DFT results

barium aluminum neptunium telluride Ba2AlNpTe5 [Cmc21, orthorhombic] by r2SCAN+rVV10 -> electrons per atom (filled shells, Ba 5p) 6.0, band centre from the valence band top (filled shells, Ba 5p) -13.30 eV, electrons per atom (filled shells, Al 3p) 1.8, electrons per atom (filled shells, Np 6d) 2.0, electrons per atom (filled shells, Np 5f) 4.2, band centre from the valence band top (filled shells, Np 5f) -0.44 eV
UON [Pnma] by r2SCAN meta-GGA -> volume 12.8 Å³ per atom
calcium manganese arsenide Ca2MnAs2 [Cmc21, orthorhombic] by r2SCAN meta-GGA -> spontaneous polarisation 12.3 μC/cm², switching barrier upper bound 89.7 meV/atom, polar well depth upper bound 89.7 meV/atom, ideal switching field upper bound 112 MV/cm, non-polar reference's energy above the crystal 89.7 meV/atom
hafnium cobalt arsenide Hf6CoAs2 [P-62m, hexagonal] by r2SCAN meta-GGA -> unscreened plasma energy of free electrons 3.52 eV, least unscreened plasma energy over polarisations 1.96 eV, lowest plasmon 19.13 eV, plasmonic quality −ε1/ε2 at 633 nm 0.04, sunlight absorbed by an opaque piece 45 %, daylight through a 10 nm film 24 %
TaNiP2 [Pnma] by r2SCAN+SOC (remark: The undoped crystal's own electrons and holes change the coefficient by 10 μV/K or more up to 10²¹ per cm³ at 300 K, up to 10²¹ at 600 K and up to 10²¹ at 900 K, and the second set's often at heavier doping and lower temperature too. Those values hang on the overlap, and on giving electrons and holes the same relaxation time. r2SCAN can close a real gap) -> undoped conductivity over relaxation time (300 K) 160 ×10¹⁸ per Ω m s, undoped conductivity over relaxation time (600 K) 160 ×10¹⁸ per Ω m s, undoped conductivity over relaxation time (900 K) 160 ×10¹⁸ per Ω m s
zinc metagermanate ilmenite by r2SCAN+D3(BJ) -> computed band gap 3.13 eV
(001) BiAs3S6 surface [P21/m, monoclinic], top layer S, then As, S and As, from the bulk band edges by HSE06 hybrid DFT -> surface electron affinity 4.29 eV
Ba-In-Sn compound Ba2InSn7 [P-4m2, tetragonal] by r2SCAN meta-GGA -> states at Fermi level with spin-orbit coupling 0.42 per eV per atom
BaCaGe2O6 [C2/c, monoclinic], spin polarisation off by r2SCAN meta-GGA -> density 4.58 g/cm³, cohesive energy 5.31 eV/atom
RbAuO2 [Cmcm] by DFT-LDA (remark: doubtful: it includes the strain energy of another functional's geometry) -> energy of formation -1.05 eV per atom
bismuth tantalum oxide Bi4Ta2O11 [P-1, triclinic], N_O, most favourable growth environment for this defect, position 2i, (x, y, z) = (0.09, 0.61, 0.12) by r2SCAN with HSE06 band edges (remark: further charges may be stable) -> formation energy with Fermi level at valence band top (charge +3) -0.36 eV, formation energy with Fermi level at valence band top (charge 0) 3.33 eV, formation energy with Fermi level at valence band top (charge -1) 4.36 eV
titanium silver antimonide Ti5AgSb3 [P63/mcm, hexagonal] by r2SCAN meta-GGA -> computed band gap 0.00 eV
barium manganese nitride Ba3MnN4 [Pbca, orthorhombic] by r2SCAN meta-GGA -> volume 19.6 Å³ per atom
Cs2CaMgAs2 [Ibam] by r2SCAN+rVV10 -> nearest neighbours (Mg–As) 2.76 Å, nearest neighbours (Ca–As) 2.92 Å, nearest neighbours (Cs–As) 3.64 Å
InSiS3 [C2/m, monoclinic], at T = 600 K by r2SCAN+rVV10 -> lattice thermal conductivity (b) 2.9 W/(m K)
CdZnGe2As4 [I-4] by r2SCAN shifted to the HSE06 gap -> computed onset above band gap 0.11 eV, onset of direct absorption at 10 per μm 1.87 eV, direct absorption at 589 nm 24 per μm, efficiency of an ideal solar cell 0.5 μm thick by direct absorption 21.4 %
RbKBr2F2 [Cmcm, orthorhombic] by GGA-PBEsol -> mean electron mass 1.00 electron masses
Ni-Cu-Zn compound Ni2CuZn4 [I4/mmm, tetragonal] by r2SCAN meta-GGA -> width of hyperbolic range 0.00 eV, mean interband ε2 from 800 to 2500 nm 34
Ca3Ti3Cu4 [Amm2] by r2SCAN meta-GGA -> net moment 0.00 μB per atom
Ho6WO12 [R-3], at 300 K by r2SCAN meta-GGA -> median free path (heat carriers) 47 nm, median speed (heat carriers) 2.6 km/s, median lifetime (heat carriers) 15 ps
As2S5 [Fdd2] by r2SCAN+rVV10 -> nearest neighbours (S–S) 2.05 Å, nearest neighbours (As–S) 2.27 Å
zinc-blende GaAs [F-43m], Be on Ga's site next to a vacancy of As by r2SCAN meta-GGA -> transition level above valence band (+2/0) 0.08 eV
Tl2PaI4Br2 [C2/m, monoclinic] by r2SCAN+rVV10 -> other spins edge below the valence band top 1.61 eV, other spins edge above the conduction band bottom 0.42 eV
K3NbO2S2 [Fmm2] by r2SCAN+rVV10 shifted to the HSE06 gap -> refractive index at 589 nm (along a) 1.85, refractive index at 589 nm (along b) 2.02, refractive index at 589 nm (along c) 1.91
B8O [Pm, monoclinic], at T = 300 K by r2SCAN meta-GGA -> frequency below which heat is carried (50%) 164 cm-1, frequency below which heat is carried (90%) 289 cm-1
karrooite (magnesium dititanate), H_i by r2SCAN with HSE06 band edges (remark: further charges may be stable) -> unpaired electrons (charge +1) 0.00, unpaired electrons (charge 0) 1
strontium aluminum germanide SrAlGe [P-6m2, hexagonal], (10-11) face, top layer Al, then Sr by r2SCAN meta-GGA -> work function 3.49 eV
Sc-Co-Ni compound Sc8CoNi2 [C2/m, monoclinic] by r2SCAN meta-GGA -> mean Bader charge (Sc) 1.20 e, mean Bader charge (Co) -3.46 e, mean Bader charge (Ni) -3.07 e
C18H10S4 [P-1, triclinic], P = 2 GPa by rVV10 -> mean electron mass 0.94 electron masses
indium chromium tin chloride InCrSnCl6 [P312, trigonal] by r2SCAN+U+rVV10 -> distance to the next valence band of its spin 0.37 eV
HfSiS (001)/MgAl2O4 (100) interface by r2SCAN+rVV10 -> shortest distance across 2.11 Å
AlSb2Se [P-1, triclinic] by HSE06 hybrid DFT -> computed band gap 0.00 eV